Simulation summary

According to DFT-PBEsol, Ti2SnN (P63/mmc) (-1% biaxial strain in the (0001) plane) has an atomic volume of 14.0 Å3/atom. According to DFT-r2SCAN, Ba2PdAu (No. 123) has an atomic volume of 30.2 Å3/atom.